Au₃Pd₇ (C2/m) by PET-OMAD-S (machine-learned potential) -> volume of the conventional unit cell 304.8 Å³, number of formula units Z 2
TiNb2CN2 (I4/mmm) by DFT (PBEsol) -> volume of the conventional unit cell (Z = 2) 124.6 Å³
trigonal Te (P3121) by SevenNet-l3i5+D3(BJ) (machine-learned potential) -> unit-cell volume 96.71 Å³, number of atoms in the cell 3
CaMgSn₂Al (I4̄m2) by DFT (PBEsol) -> unit cell volume 253.2 Å³, number of formula units Z 2
V2RuC (P63/mmc) by r2SCAN meta-GGA -> cell volume 90.32 Å³, number of atoms in the cell 8
CdSnZnSe₃ (P3m1) by DFT (PBEsol) -> cell volume V 133.0 Å³, number of formula units Z 1
SrMgAg (P4/nmm) by r2SCAN meta-GGA -> unit-cell volume 171.0 Å³, number of atoms in the cell 6
LiLu₂S₃ (Immm) by r2SCAN meta-GGA -> unit cell volume 229.1 Å³, number of atoms in the cell 12
SiGe (P-6m2) by BLYP -> unit cell volume 94.13 Å³, number of formula units Z 2
NaCuHfSe₃ (Pnma) by r2SCAN meta-GGA -> cell volume 534.2 Å³, number of formula units Z 4, volume per atom 22.26 Å³
MnInGaAlO6 (P3m1) by HSE06 hybrid DFT -> cell volume 105.1 Å³, number of atoms in the cell 10, volume per atom 10.51 Å³
Cr2Ga3Si (P4mm) by r2SCAN meta-GGA -> conventional cell volume (Z = 12) 1061 Å³
Sr₃As₂ (P3̄m1) by vdW-DF3-opt2 -> unit cell volume 160.7 Å³, number of formula units Z 1
Na₃Li(SO₄)₂·6H₂O (R3c) by AM05 -> cell volume V (hexagonal axes) 1912 Å³, number of atoms in the cell 192
Ag2CdSiSSe3 (Cm) by r2SCAN meta-GGA -> unit cell volume (Z = 2) 396.4 Å³
In₂Al₂STe₃ (P3m1) by rev-vdW-DF2 -> unit-cell volume 250.8 Å³, number of formula units Z 1
SnSiGe₃O₉ (C2) by HSE06 hybrid DFT -> unit-cell volume 345.5 Å³, number of formula units Z 2
wurtzite AlSb by DFT (PBEsol) -> cell volume V 117.3 Å³, number of formula units Z 2
CdRuTeO₆ (P3̄1c) by r2SCAN meta-GGA -> conventional cell volume (18 atoms) 225.0 Å³, volume per atom 12.50 Å³
LaYMn₂CSi₂ (Cm) by DFT (PBEsol) -> unit cell volume 228.8 Å³, number of atoms in the cell 14, volume per atom 16.34 Å³
La₆Ge₃N₂ (I4/mmm) by HSE06 hybrid DFT -> cell volume V (Z = 2) 599.1 Å³
MoTi₈ (I4/mmm) by DFT (PBEsol) -> unit cell volume 294.5 Å³, number of atoms in the cell 18
GdSnN (P4/nmm) by HSEsol -> conventional cell volume 132.3 Å³, number of atoms in the cell 6, volume per atom 22.05 Å³
luzonite-type Ga₃InN₄ by DFT (PBEsol) -> volume of the conventional unit cell 98.58 Å³, number of formula units Z 1, volume per atom 12.32 Å³
hexagonal Na₃Sb (P6₃/mmc) by r2SCAN-L -> cell volume V (Z = 2) 228.4 Å³, volume per atom 28.55 Å³
Rh₂IrGa₄ (Cmmm) by r2SCAN meta-GGA -> conventional cell volume (14 atoms) 209.2 Å³, volume per atom 14.94 Å³
KSb(BF4)F3 (Pmn21) by DFT (PBE) -> unit cell volume 436.4 Å³, number of atoms in the cell 20
Ga (Cmce) by DFT (PBEsol) -> volume of the unit cell 152.4 Å³, number of atoms in the cell 8
Nb₃B₂ (P4/mbm) by DFT (PBEsol) -> unit cell volume (10 atoms) 124.3 Å³, volume per atom 12.43 Å³
Ni₄AuIn (C2/m) by MACE-MPA-0 (machine-learned potential) -> cell volume (Z = 2) 163.1 Å³
Mg₂Y₃In (P3̄m1) by r2SCAN+SOC -> unit cell volume 162.2 Å³, number of formula units Z 1
Li₂Tl₂SiS₆ (Cc) by DFT (PBEsol) -> unit cell volume (Z = 4) 972.0 Å³, volume per atom 22.09 Å³